First-principles data

compound	symmetry	system	method	remark	result
monoclinic Sc2YH3I6	No. 8	-	r²SCAN+D3(BJ)	-	hole conductivity effective mass (directional harmonic mean) 1.249 m₀; isotropic shear modulus μ (Hill approximation) 15.80 GPa; Young's modulus (Voigt–Reuss–Hill average) 39.82 GPa; energy of mixing ΔE_mix (reference states: ScHI2 and YHI2, both in space group R3m) 8.185 meV/atom; VRH Poisson's ratio 0.260
tetragonal ordered Mg0.5Cd0.5Se	No. 115	cell parameters taken from MgCdS2	GLLB-SC	-	hole conductivity effective mass (directional harmonic mean) 0.475 m₀
monoclinic Ti2AgLi3Cs4Te8	No. 5	(001)-plane biaxial strain: +2%	r²SCAN	-	hole conductivity effective mass (directional harmonic mean) 0.848 m₀; strain energy 2.495 meV/atom; half-trace of the in-plane stress tensor (compression negative) 0.553 GPa
triclinic TlC4O2F2	No. 2	[010] axis strained uniaxially by +1.5%	GGA-PBEsol	doubtful	hole conductivity effective mass (directional harmonic mean) 2.932 m₀
monoclinic TiZrHfS6	No. 8	-	mBEEF	-	hole conductivity effective mass (directional harmonic mean) 0.775 m₀
tetragonal CdCN2	No. 119	-	r²SCAN-L	-	hole conductivity effective mass (directional harmonic mean) 0.969 m₀
monoclinic C8H6Te2	No. 14	at p = 1.5 GPa	r²SCAN+D3(BJ)	-	hole conductivity effective mass (directional harmonic mean) 0.832 m₀
rhombohedral VBO3	No. 148	-	TPSS	not the ground state; doubtful	hole conductivity effective mass (directional harmonic mean) 3.573 m₀
trigonal AlRaO6I	No. 149	-	MGGAC	doubtful	hole conductivity effective mass (directional harmonic mean) 2.603 m₀
trigonal ordered Cs3TeSe0.5S0.5	No. 143	-	GGA-PBEsol	-	hole conductivity effective mass (directional harmonic mean) 1.177 m₀; isotropic shear modulus μ (Hill approximation) 6.39 GPa; Young's modulus (Voigt–Reuss–Hill average) 16.58 GPa; elastic stiffness c11 21.48 GPa; elastic stiffness c12 10.50 GPa
monoclinic SnMg3Si2O8	No. 12	(100)-plane biaxial strain: -1%	r²SCAN	-	hole conductivity effective mass (directional harmonic mean) 2.431 m₀; strain energy 1.681 meV/atom; half-trace of the in-plane stress tensor (compression negative) -2.005 GPa
orthorhombic GaYSc3N5	No. 44	-	GGA-PBEsol	-	hole conductivity effective mass (directional harmonic mean) 0.419 m₀
monoclinic TiCl2	No. 8	-	r²SCAN+D3(BJ)	doubtful	hole conductivity effective mass (directional harmonic mean) 0.893 m₀
triclinic C2F6Hg2O6S2	No. 2	at p = 3 GPa	rVV10	doubtful	hole conductivity effective mass (directional harmonic mean) 5.549 m₀
CsNa2Sc3Se6	Cm	-	TASK	doubtful	hole conductivity effective mass (directional harmonic mean) 0.557 m₀
rhombohedral ZnPb3Se4	No. 166	-	r²SCAN	-	hole conductivity effective mass (directional harmonic mean) 0.161 m₀
monoclinic FeRuP4	No. 10	(001) plane strained biaxially by +2%, remaining dimensions unchanged	r²SCAN+rVV10	doubtful	hole conductivity effective mass (directional harmonic mean) 0.703 m₀
rhombohedral LaSrNO	No. 160	-	GGA-PBEsol	-	hole conductivity effective mass (directional harmonic mean) 1.530 m₀; isotropic shear modulus μ (Hill approximation) 52.68 GPa; Young's modulus (Voigt–Reuss–Hill average) 135.6 GPa; elastic stiffness c11 190.8 GPa; elastic stiffness c12 75.15 GPa
monoclinic C14H8O2	No. 14	at p = 0.5 GPa	rVV10	doubtful	hole conductivity effective mass (directional harmonic mean) 5.155 m₀
SrMnSeO6	P312	-	TM	-	hole conductivity effective mass (directional harmonic mean) 2.780 m₀; maximum local spin moment 2.662 μ_B
C2N2O6S2	C2/c	at 3 GPa	r²SCAN+D3(BJ)	doubtful	hole conductivity effective mass (directional harmonic mean) 6.083 m₀
huanzalaite (WMgO4)	-	[010] axis strained uniaxially by -0.5%	r²SCAN	doubtful: two programs disagree under PBEsol	hole conductivity effective mass (directional harmonic mean) 2.451 m₀
orthorhombic ordered SrZn0.5Cd0.5C2N4	No. 38	-	GGA-PBEsol	-	hole conductivity effective mass (directional harmonic mean) 1.641 m₀; highest Γ-point phonon frequency of the simulation cell 2213 cm-1
palmierite-type Nb2Ba3O8	-	(0001)-plane biaxial strain: +0.5%	GGA-PBEsol	-	hole conductivity effective mass (directional harmonic mean) 1.559 m₀; strain energy 0.123 meV/atom; half-trace of the in-plane stress tensor (compression negative) 0.468 GPa
orthorhombic VGaO4	No. 63	-	r²SCAN+D3(BJ)-ATM	-	hole conductivity effective mass (directional harmonic mean) 1.772 m₀
orthorhombic Al4ScAs3Se3	No. 25	-	r²SCAN	doubtful	hole conductivity effective mass (directional harmonic mean) 0.994 m₀
monoclinic Nb2Ca2O7	No. 12	-	r²SCAN	doubtful	hole conductivity effective mass (directional harmonic mean) 1.921 m₀
RbMg4P2As	P4/mmm	-	MVS	doubtful	hole conductivity effective mass (directional harmonic mean) 0.916 m₀
PbTiAs2O8	C2/m	+3% biaxial strain in the (010) plane	HSE	doubtful	hole conductivity effective mass (directional harmonic mean) 2.237 m₀
monoclinic CdSrH2O2F2	No. 6	-	GGA-PBEsol	doubtful	hole conductivity effective mass (directional harmonic mean) 2.695 m₀
monoclinic ordered HfS0.2Se1.8	No. 8	-	GLLB-SC	-	hole conductivity effective mass (directional harmonic mean) 0.606 m₀
Sn2PbO6	Cm	-	HSE	-	hole conductivity effective mass (directional harmonic mean) 2.624 m₀; isotropic shear modulus μ (Hill approximation) 49.85 GPa; Young's modulus (Voigt–Reuss–Hill average) 132.5 GPa; highest Γ-point phonon frequency of the simulation cell 747.4 cm-1; energy of mixing ΔE_mix (reference states: PbO2 and SnO2, both in space group C2/m) 8.606 meV/atom; VRH Poisson's ratio 0.329